Ga11 Y3 (space group Immm) / DFT-r2SCAN / bulk modulus 76 GPa
Ru3 W1 (space group I4/mmm) / DFT-r2SCAN / colour CIELAB (L*) 86 / colour CIELAB (a*) 0.00 / colour CIELAB (b*) 3 / colour CIELAB (C*) 3
Co1 Fe1 Sb2 Ti2 (space group P-4m2) / DFT-r2SCAN / electrons per atom (filled shells, Ti 3d) 2.9 / band centre from the Fermi level (filled shells, Ti 3d) -1.76 eV / electrons per atom (filled shells, Fe 3d) 6.9 / band centre from the Fermi level (filled shells, Fe 3d) -2.15 eV / electrons per atom (filled shells, Co 3d) 8.1 / band centre from the Fermi level (filled shells, Co 3d) -1.66 eV
Ca4SiP (space group I41/amd) / DFT-r2SCAN / interband ε2 (0.5 eV) 0.61 / interband ε2 (0.75 eV) 0.19 / interband ε2 (1 eV) 0.08 / interband ε2 (1.25 eV) 0.25 / interband ε2 (1.5 eV) 2.2 / interband ε2 (2 eV) 3.9